{"formula": "C₉H₁₀N₂O", "sg": "P1̄", "xc": "r2SCAN+rVV10", "me* (DOS) [mₑ]": 8.0, "conduction band effective density of states Nc at 300 K [cm⁻³]": 5.7e+20, "energy distance from the lowest conduction band to the next [eV]": 0.01, "hole effective mass mh* [mₑ]": 6.9, "valence-band density-of-states effective mass [mₑ]": 6.4, "Nv at 300 K [cm⁻³]": 4.1e+20}
{"formula": "Ca3Sn2O7", "sg": "Cmc21", "xc": "r2SCAN", "me* (DOS) [mₑ]": 0.45, "conduction band effective density of states Nc at 300 K [cm⁻³]": 7.6e+18, "energy distance from the lowest conduction band to the next [eV]": 1.41, "hole effective mass mh* [mₑ]": 9.7, "valence-band density-of-states effective mass [mₑ]": 17, "Nv at 300 K [cm⁻³]": 1.7e+21}
{"formula": "Ba₂OTe", "sg": "Cmcm", "xc": "r2SCAN+rVV10", "me* (DOS) [mₑ]": 0.57, "conduction band effective density of states Nc at 300 K [cm⁻³]": 1.1e+19, "energy distance from the lowest conduction band to the next [eV]": 0.30, "hole effective mass mh* [mₑ]": 0.59, "valence-band density-of-states effective mass [mₑ]": 1.3, "Nv at 300 K [cm⁻³]": 3.8e+19}
{"formula": "K₂TeI₆", "sg": "P2₁/c", "xc": "r2SCAN+rVV10", "me* (DOS) [mₑ]": 0.97, "conduction band effective density of states Nc at 300 K [cm⁻³]": 2.4e+19, "energy distance from the lowest conduction band to the next [eV]": 0.00, "hole effective mass mh* [mₑ]": 1.6, "valence-band density-of-states effective mass [mₑ]": 2.4, "Nv at 300 K [cm⁻³]": 9.1e+19}
{"formula": "HfRb₂Se₃", "sg": "Cmcm", "xc": "r2SCAN+rVV10", "me* (DOS) [mₑ]": 1.3, "conduction band effective density of states Nc at 300 K [cm⁻³]": 3.9e+19, "energy distance from the lowest conduction band to the next [eV]": 0.91, "hole effective mass mh* [mₑ]": 0.60, "valence-band density-of-states effective mass [mₑ]": 1.5, "Nv at 300 K [cm⁻³]": 4.5e+19}
{"formula": "C₂₆H₂₂Br₂N₂O₂", "sg": "P1̄", "xc": "r2SCAN+rVV10", "me* (DOS) [mₑ]": 6.7, "conduction band effective density of states Nc at 300 K [cm⁻³]": 4.4e+20, "energy distance from the lowest conduction band to the next [eV]": 0.22, "hole effective mass mh* [mₑ]": 10, "valence-band density-of-states effective mass [mₑ]": 9.3, "Nv at 300 K [cm⁻³]": 7.1e+20}
{"formula": "C₁₆H₁₂AgClN₂O₄S", "sg": "P1̄", "xc": "r2SCAN+rVV10", "me* (DOS) [mₑ]": 4.1, "conduction band effective density of states Nc at 300 K [cm⁻³]": 2e+20, "energy distance from the lowest conduction band to the next [eV]": 0.21, "hole effective mass mh* [mₑ]": 7.9, "valence-band density-of-states effective mass [mₑ]": 7.7, "Nv at 300 K [cm⁻³]": 5.4e+20}
{"formula": "TlICl", "sg": "I4/mmm", "xc": "r2SCAN+rVV10", "me* (DOS) [mₑ]": 1.1, "conduction band effective density of states Nc at 300 K [cm⁻³]": 3e+19, "energy distance from the lowest conduction band to the next [eV]": 2.21, "hole effective mass mh* [mₑ]": 1.8, "valence-band density-of-states effective mass [mₑ]": 6.3, "Nv at 300 K [cm⁻³]": 3.9e+20}
{"formula": "FrTlF2", "sg": "C2/m", "xc": "r2SCAN", "me* (DOS) [mₑ]": 1.1, "conduction band effective density of states Nc at 300 K [cm⁻³]": 2.8e+19, "energy distance from the lowest conduction band to the next [eV]": 0.34, "hole effective mass mh* [mₑ]": 2.0, "valence-band density-of-states effective mass [mₑ]": 3.8, "Nv at 300 K [cm⁻³]": 1.9e+20}
{"formula": "Cs₂SeI₂Br₄", "sg": "I4/mmm", "xc": "r2SCAN+rVV10", "me* (DOS) [mₑ]": 3.6, "conduction band effective density of states Nc at 300 K [cm⁻³]": 1.7e+20, "energy distance from the lowest conduction band to the next [eV]": 1.26, "hole effective mass mh* [mₑ]": 0.11, "valence-band density-of-states effective mass [mₑ]": 2.3, "Nv at 300 K [cm⁻³]": 8.6e+19}
{"formula": "K2LaCeTe4", "sg": "P2/m", "xc": "r2SCAN+rVV10", "me* (DOS) [mₑ]": 15, "conduction band effective density of states Nc at 300 K [cm⁻³]": 1.5e+21, "energy of the next same-spin conduction band above the lowest conduction band [eV]": 0.00, "valence-band density-of-states effective mass [mₑ]": 25, "Nv at 300 K [cm⁻³]": 3.1e+21, "splitting between the top valence band and the next same-spin band [eV]": 0.80}
{"formula": "AcP3N6", "sg": "Ibam", "xc": "r2SCAN", "me* (DOS) [mₑ]": 0.75, "conduction band effective density of states Nc at 300 K [cm⁻³]": 1.6e+19, "energy distance from the lowest conduction band to the next [eV]": 1.00, "hole effective mass mh* [mₑ]": 1.2, "valence-band density-of-states effective mass [mₑ]": 3.4, "Nv at 300 K [cm⁻³]": 1.6e+20}
{"formula": "SrLuCuS3", "sg": "Cmcm", "xc": "r2SCAN", "me* (DOS) [mₑ]": 0.64, "conduction band effective density of states Nc at 300 K [cm⁻³]": 1.3e+19, "energy distance from the lowest conduction band to the next [eV]": 0.50, "hole effective mass mh* [mₑ]": 0.99, "valence-band density-of-states effective mass [mₑ]": 1.2, "Nv at 300 K [cm⁻³]": 3.1e+19}
{"formula": "C19H15N3O3", "sg": "P-1", "xc": "r2SCAN+rVV10", "me* (DOS) [mₑ]": 5.7, "conduction band effective density of states Nc at 300 K [cm⁻³]": 3.4e+20, "energy distance from the lowest conduction band to the next [eV]": 0.03, "hole effective mass mh* [mₑ]": 17, "valence-band density-of-states effective mass [mₑ]": 10, "Nv at 300 K [cm⁻³]": 7.9e+20}
{"formula": "SrCo₂As₂O₈", "sg": "P1̄", "xc": "r2SCAN+U", "me* (DOS) [mₑ]": 0.47, "conduction band effective density of states Nc at 300 K [cm⁻³]": 8.2e+18, "energy of the next same-spin conduction band above the lowest conduction band [eV]": 0.17, "valence-band density-of-states effective mass [mₑ]": 18, "Nv at 300 K [cm⁻³]": 1.9e+21, "splitting between the top valence band and the next same-spin band [eV]": 0.01}
{"formula": "MnSr₂BaCl₈", "sg": "P2/m", "xc": "r2SCAN+U+rVV10", "me* (DOS) [mₑ]": 0.34, "conduction band effective density of states Nc at 300 K [cm⁻³]": 4.9e+18, "energy of the next same-spin conduction band above the lowest conduction band [eV]": 0.96, "spin splitting between the conduction band edges [eV]": 0.15, "hole effective mass mh* [mₑ]": 4.0, "valence-band density-of-states effective mass [mₑ]": 3.6}